Simulation summary

BiGeTe$_2$ (space group R-3m) by MACE-MPA-0 (machine-learned potential) -> unit-cell volume (hexagonal axes) 366.3 Å³, number of atoms in the cell 12
Fe$_3$P (space group I-4) by r²SCANh -> cell volume 375.7 Å³, number of atoms in the cell 32
Ag7MgBeAl7Te16 (space group P2) by HSEsol -> cell volume V (Z = 1) 943.0 Å³
ScRbO$_2$ (space group R-3m) by BEEF-vdW -> volume of the conventional unit cell (hexagonal axes, 12 atoms) 182.6 Å³
PdKRbC$_2$ (space group P3m1) by vdW-DF-C09 -> cell volume 121.1 Å³, number of atoms in the cell 5
MoZn$_2$YO$_6$ (space group P4$_2$/n) by r²SCAN -> cell volume V (Z = 4) 443.2 Å³, volume per atom 11.08 Å³
ZnAu$_2$Zr (space group P4/mmm) by OFR2 -> volume of the unit cell 68.94 Å³, number of formula units Z 1
Nb$_5$Si$_2$ (space group C2/c) by r²SCAN -> cell volume 480.2 Å³, number of formula units Z 4
CuLiSi (space group P6$_3$/mmc) by r²SCAN -> unit-cell volume 77.16 Å³, number of atoms in the cell 6
Co$_2$K$_2$F$_9$ (space group P3m1) by r²SCAN+U -> unit-cell volume (Z = 1) 186.2 Å³
Ir6Ge2Si (space group P-62m) by rMS-RPBEl -> cell volume V (Z = 1) 124.5 Å³, volume per atom 13.84 Å³
Ga$_4$BaSe$_7$ (space group Pc) by PBE0 -> unit cell volume 651.8 Å³, number of atoms in the cell 24
CaY$_4$Ba (space group P4/mmm) by WC -> unit cell volume 208.7 Å³, number of formula units Z 1
InAlSc$_2$N$_4$ (space group Cmmm) by revPBE -> unit-cell volume 180.6 Å³, number of formula units Z 2, volume per atom 11.29 Å³
LaSbTe$_4$ (space group P-6m2) by PBE+D3(BJ) -> unit cell volume 201.9 Å³, number of atoms in the cell 6, volume per atom 33.64 Å³
Cd$_5$TeSe$_4$ (space group Imm2) by r²SCAN+rVV10 -> volume of the conventional unit cell 590.6 Å³, number of formula units Z 2
CuAsO3 (space group R-3) by r²SCAN+D4 -> cell volume V (hexagonal axes, 30 atoms) 310.5 Å³
HfCo6Ge3Si3 (space group P-6m2) by GGA-PBEsol -> cell volume 159.6 Å³, number of atoms in the cell 13
FeGaN2 (space group Pna21) by r²SCAN+rVV10 -> cell volume 180.6 Å³, number of formula units Z 4
Au$_2$Cs$_3$I (space group P4/mmm) by r²SCAN -> unit-cell volume 255.7 Å³, number of formula units Z 1
ScAlO3 (space group R-3) by r²SCAN -> unit cell volume (hexagonal axes, Z = 6) 300.9 Å³
Si$_4$CGe$_3$ (space group Amm2) by GGA-PBEsol -> volume of the unit cell 292.1 Å³, number of atoms in the cell 16, volume per atom 18.25 Å³
VBiO$_2$Se$_2$ (space group Cmmm) by GGA-PBE -> conventional cell volume 227.7 Å³, number of formula units Z 2, volume per atom 18.98 Å³
ZnHgSe$_2$ (space group P6$_3$mc) by r²SCAN -> cell volume 207.8 Å³, number of formula units Z 2, volume per atom 25.98 Å³